First-principles data

crystal & space group & theory & result \\
\hline
Au$_{4}$Al & Cmmm, No. 65 & PET-OMAD-S (machine-learned potential) & cell volume V 175.6 Å³; number of atoms in the cell 10 \\
Rb6GeF12 & R-3 & r2SCAN & unit cell volume (hexagonal axes) 1209 Å³; number of formula units Z 3 \\
Ruddlesden-Popper Ba2SnO4 & I4/mmm & PET-OMAD-S (machine-learned potential) & unit cell volume (14 atoms) 228.0 Å³ \\
BaRhRuSn$_{2}$ & P4/nmm, No. 129 & LDA & cell volume (Z = 2) 224.2 Å³ \\
half-Heusler LiZnAs & F-43m & PET-OMAD-S (machine-learned potential) & unit-cell volume (Z = 4) 203.2 Å³ \\
TmAgTe2 & P3m1, trigonal & r2SCAN+rVV10 & cell volume 122.2 Å³; number of formula units Z 1; volume per atom 30.56 Å³ \\
pyrite-type PtBi2 & Pa-3 & r2SCAN & conventional cell volume (Z = 4) 310.8 Å³ \\
Sc$_{5}$Ga$_{2}$N$_{7}$ & R$\bar{3}$m, No. 166 & WC & unit cell volume (hexagonal axes, 42 atoms) 451.6 Å³ \\